Computed values

r²SCAN+rVV10 predicts that InNa3Cl6 (space group #163) has a mean phonon frequency (Na) of 155 cm-1, a mean phonon frequency (In) of 132 cm-1 and a mean phonon frequency (Cl) of 158 cm-1.
r²SCAN+U predicts that La2CoPtO6 (space group P21/c) has a mean phonon frequency (La) of 130 cm-1, a mean phonon frequency (Co) of 214 cm-1, a mean phonon frequency (Pt) of 190 cm-1 and a mean phonon frequency (O) of 398 cm-1.
r²SCAN+rVV10 gives Eu2KI5 (space group #14) a mean phonon frequency (K) of 84 cm-1, a mean phonon frequency (Eu) of 73 cm-1 and a mean phonon frequency (I) of 72 cm-1.
r2SCAN meta-GGA predicts that SrTiN2 (space group P4/nmm) has a mean phonon frequency (Sr) of 131 cm-1, a mean phonon frequency (Ti) of 344 cm-1 and a mean phonon frequency (N) of 461 cm-1.
r2SCAN meta-GGA predicts that VNb3S6 (space group #182) has a mean phonon frequency of 276 cm-1, a Debye temperature of the mean phonon frequency of 529 K, a widest phonon gap of 14 cm-1, a zero point energy of 51.3 meV/atom and an isochoric specific heat at 298 K of 0.408 J/(g K).
r²SCAN+rVV10 gives BeMgTe2 (space group #31) a mean phonon frequency (Mg) of 239 cm-1, a mean phonon frequency (Be) of 402 cm-1 and a mean phonon frequency (Te) of 105 cm-1.
r²SCAN+rVV10 predicts that PtGeSe4 (space group #12) has a mean phonon frequency (Pt) of 151 cm-1, a mean phonon frequency (Ge) of 172 cm-1 and a mean phonon frequency (Se) of 164 cm-1.
r2SCAN meta-GGA predicts that AgCaAs (space group #189) has a mean phonon frequency (Ca) of 176 cm-1, a mean phonon frequency (Ag) of 81 cm-1 and a mean phonon frequency (As) of 144 cm-1.
r2SCAN meta-GGA gives double perovskite lanthanum magnesium titanate a mean phonon frequency (La) of 126 cm-1, a mean phonon frequency (Mg) of 352 cm-1, a mean phonon frequency (Ti) of 321 cm-1 and a mean phonon frequency (O) of 396 cm-1.
r2SCAN meta-GGA predicts that Rb2PbO3 (space group Cmc21) has a mean phonon frequency (Rb) of 83 cm-1, a mean phonon frequency (Pb) of 126 cm-1 and a mean phonon frequency (O) of 327 cm-1.
r2SCAN meta-GGA gives rubidium diuranate (space group #14) a mean phonon frequency (Rb) of 88 cm-1, a mean phonon frequency (U) of 154 cm-1 and a mean phonon frequency (O) of 371 cm-1.
r2SCAN meta-GGA gives Ba2BiScO6 (space group Fm-3m) a mean phonon frequency (Ba) of 99 cm-1, a mean phonon frequency (Bi) of 171 cm-1, a mean phonon frequency (Sc) of 279 cm-1 and a mean phonon frequency (O) of 353 cm-1.